Simulation summary

With r²SCAN+rVV10, we obtain for Ni$_5$Ga$_2$Te$_4$ (No. 164) a plasma frequency of 4.41 eV, a rms Fermi velocity of 5.17 ×10⁵ m/s, a resistivity times mean free path of 13.5 ×10⁻¹⁶ Ω m², a lowest plasma frequency of 2.81 eV, a highest plasma frequency of 5.02 eV and a resistivity times mean free path along best axis of 10.4 ×10⁻¹⁶ Ω m².

With r2SCAN meta-GGA, we obtain for Ti$_3$Si (No. 59) a plasma frequency of 2.55 eV, a rms Fermi velocity of 2.53 ×10⁵ m/s, a resistivity times mean free path of 20.4 ×10⁻¹⁶ Ω m², a lowest plasma frequency of 2.35 eV, a highest plasma frequency of 2.78 eV and a resistivity times mean free path along best axis of 17.9 ×10⁻¹⁶ Ω m².

Calculations on LaMgAgAl (No. 216) with r2SCAN meta-GGA yield a plasma frequency of 4.71 eV, a rms Fermi velocity of 7.13 ×10⁵ m/s and a resistivity times mean free path of 15.9 ×10⁻¹⁶ Ω m².

With r²SCAN+rVV10, we obtain for CsCuSbSe3 (P21/m) a plasma frequency of 1.55 eV, a rms Fermi velocity of 2.18 ×10⁵ m/s, a resistivity times mean free path of 49.5 ×10⁻¹⁶ Ω m², a lowest plasma frequency of 0.47 eV, a highest plasma frequency of 1.88 eV and a resistivity times mean free path along best axis of 30.3 ×10⁻¹⁶ Ω m².

Calculations on BaZnBiAs (No. 139) with r²SCAN+rVV10 yield a plasma frequency of 3.85 eV, a rms Fermi velocity of 11.3 ×10⁵ m/s, a resistivity times mean free path of 45.7 ×10⁻¹⁶ Ω m², a lowest plasma frequency of 1.11 eV, a highest plasma frequency of 4.65 eV and a resistivity times mean free path along best axis of 33.9 ×10⁻¹⁶ Ω m².

With r2SCAN meta-GGA, we obtain for CaRh$_2$In (No. 225) a plasma frequency of 5.03 eV, a rms Fermi velocity of 6.03 ×10⁵ m/s and a resistivity times mean free path of 12.0 ×10⁻¹⁶ Ω m².

Calculations on ZrNbCo (No. 69) with r2SCAN meta-GGA yield a plasma frequency of 3.20 eV, a rms Fermi velocity of 2.64 ×10⁵ m/s, a resistivity times mean free path of 14.0 ×10⁻¹⁶ Ω m², a lowest plasma frequency of 2.88 eV, a highest plasma frequency of 3.51 eV and a resistivity times mean free path along best axis of 11.8 ×10⁻¹⁶ Ω m².

With r2SCAN meta-GGA, we obtain for MoAs$_4$ (No. 15) a plasma frequency of 1.37 eV, a rms Fermi velocity of 3.19 ×10⁵ m/s, a resistivity times mean free path of 88.0 ×10⁻¹⁶ Ω m², a lowest plasma frequency of 1.17 eV, a highest plasma frequency of 1.57 eV and a resistivity times mean free path along best axis of 67.7 ×10⁻¹⁶ Ω m².